First-principles data

r2SCAN meta-GGA predicts that Zr₃Rh₂Ir in Cmmm, no. 65 has an absorption of a small sphere in water (400 to 700 nm) of 18 μm²/μm³ and an absorption of a small sphere in water (700 to 1350 nm) of 5.7 μm²/μm³.
r2SCAN meta-GGA predicts that Ho₃Ni₆Si₂ in Im-3m, no. 229 has an absorption of a small sphere in water (400 to 700 nm) of 18 μm²/μm³ and an absorption of a small sphere in water (700 to 1350 nm) of 3.6 μm²/μm³.
r2SCAN meta-GGA gives ZrTiTa₂ in F-43m, no. 216 an absorption of a small sphere in water (400 to 700 nm) of 17 μm²/μm³ and an absorption of a small sphere in water (700 to 1350 nm) of 5.1 μm²/μm³.
r2SCAN meta-GGA gives NiCuZn₂ in Fm-3m, no. 225 an absorption of a small sphere in water (400 to 700 nm) of 26 μm²/μm³ and an absorption of a small sphere in water (700 to 1350 nm) of 3.7 μm²/μm³.